With r²SCAN+rVV10, we obtain for Ta2Te3 (C2/m, monoclinic) an interband ε_2 at 3 eV of 8.7 and an interband ε_2 at 5 eV of 11.
With HSE06 + SOC, we obtain for p-type transport in ScInSnF6 (P3m1, trigonal) (remark: The holes are so heavy that they may hop rather than move in bands, which the calculation assumes) a S at carrier concentration 1e+18 cm⁻³ and T = 600 K of 784 μV K⁻¹, a S at carrier concentration 1e+19 cm⁻³ and T = 600 K of 586 μV K⁻¹, a S at carrier concentration 1e+20 cm⁻³ and T = 600 K of 387 μV K⁻¹ and a S at carrier concentration 1e+21 cm⁻³ and T = 600 K of 187 μV K⁻¹.
With r2SCAN, we obtain for TiPtZn (Cmcm) an interband ε_2 at 0.5 eV of 46, an interband ε_2 at 0.75 eV of 51, an interband ε_2 at 1 eV of 35, an interband ε_2 at 1.25 eV of 30, an interband ε_2 at 1.5 eV of 31 and an interband ε_2 at 2 eV of 23.
Calculations on Cd on Ag's site in cubic Ag2O (Pn-3m) with r²SCAN with HSE06 band edges (remark: further charges may be stable) yield a (1+/0) donor level above the valence band of 0.99 eV and a donor ionization energy (1+/0) of 0.15 eV.
With r2SCAN, we obtain for γ-lithium beryllium silicate a refractive index n_a (E ∥ a) of 1.624, a refractive index for light polarized along the b axis of 1.632 and a refractive index for light polarized along the c axis of 1.611. As measured, Li2BeSiO4 (liberite, Pc) has a refractive index of 1.622 (at 589 nm, least principal value) and a refractive index of 1.638 (at 589 nm, greatest principal value).
Calculations on CuMnVO4 (Cmcm, orthorhombic) with r²SCAN+U (remark: without LO-TO splitting) yield an ω_max(Γ) of 827 cm-1.
With r²SCAN+U, we obtain for nickel cobalt pyrophosphate (C2, monoclinic) a valence-band separation E_v1 − E_v2 within the VBM spin channel of 0.04 eV.
Calculations on KAsOF4 (P21/c, monoclinic) with r2SCAN yield a one-dimensional r.m.s. amplitude of vibration of potassium atoms at 0 K of 0.065 angstrom, a one-dimensional r.m.s. amplitude of vibration of arsenic atoms at 0 K of 0.042 angstrom, a one-dimensional r.m.s. amplitude of vibration of oxygen atoms at 0 K of 0.060 angstrom and a one-dimensional r.m.s. amplitude of vibration of fluorine atoms at 0 K of 0.071 angstrom.
With r²SCAN+rVV10, we obtain for Sr5Bi3F (I4/mcm) an averaged Sr self-IFC of 61 N/m, an averaged Bi self-IFC of 65 N/m and an averaged F self-IFC of 64 N/m.
Calculations on CoPdPt2O6 (Cmmm, orthorhombic) with HSE06 yield a calculated direct gap E_g^dir of 2.12 eV and a calculated SOC-corrected band gap of 2.13 eV.
With r²SCAN+rVV10 with HSE06 band edges, we obtain for ML InSe in contact with Cu(110) (remark: this method failed a lab check: a barrier's change between two contacts, against spectra) an electron injection barrier of 0.143 eV and a hole injection barrier of 2.269 eV.
With HSE06, we obtain for Ra(OH)Cl·2H2O (P4/nmm, tetragonal) a calculated E_gap of 6.3 eV.
Calculations on PtNiS4 (C2/m) with r²SCAN+D3(BJ) yield a calculated E_gap of 0.0 eV.
With HSE06, we obtain for Rb3ZnMn2F9 (P-3m1, trigonal) a largest magnitude of the magnetisation integrated over one Mn-centred atomic sphere of 4.27 μ_B.
With r2SCAN, we obtain for ErRhSi (Pnma) an Er 5d orbital occupancy per atom of 2.2, an occupied Er 5d band centre relative to E_F of -2.76 eV, a Rh 4d orbital occupancy per atom of 8.3, an occupied Rh 4d band centre relative to E_F of -3.05 eV, a Si 3p orbital occupancy per atom of 2.9 and an occupied Si 3p band centre relative to E_F of -3.32 eV.
With PBEsol, we obtain for BaMg2LaCo (P4/mmm, tetragonal) an average volume per atom of 27 Å3/atom.